{"compound": "rhombohedral NiO (nickel oxide)", "space_group": "R-3m, No. 166", "method": "rigid-ion Morse (force field)", "unit cell volume (hexagonal axes, 6 atoms) [Å³]": 55.16}
{"compound": "tetragonal Mg3ZnIn2", "space_group": "P4/mmm, No. 123", "method": "MACE-MPA-0 (machine-learned potential)", "unit cell volume [Å³]": 130.2, "number of formula units Z": 1}
{"compound": "monoclinic CaS2O7 (calcium pyrosulfate)", "space_group": "P21/c, No. 14", "method": "r2SCAN meta-GGA", "unit cell volume [Å³]": 642.4, "number of atoms in the cell": 40, "volume per atom [Å³]": 16.06}
{"compound": "monoclinic ScAl2BN4", "space_group": "Pm, No. 6", "method": "DFT (PBE)", "unit cell volume (Z = 1) [Å³]": 83.33, "volume per atom [Å³]": 10.42}
{"compound": "HgPbF6", "space_group": "P4/mmm", "method": "r2SCAN+D3(BJ)", "unit cell volume [Å³]": 166.7, "number of formula units Z": 1}
{"compound": "tetragonal Cd2HgTe3", "space_group": "I-4m2, No. 119", "method": "DFT (PBEsol)", "unit cell volume [Å³]": 412.2, "number of formula units Z": 2}
{"compound": "cubic Rb3RhH6", "space_group": "Fm-3m, No. 225", "method": "DFT (PBEsol)", "unit cell volume [Å³]": 639.4, "number of formula units Z": 4, "volume per atom [Å³]": 15.99}
{"compound": "tetragonal Yb2AlSi2", "space_group": "P4/mbm, No. 127", "method": "r2SCAN meta-GGA", "unit cell volume (10 atoms) [Å³]": 199.5, "volume per atom [Å³]": 19.95}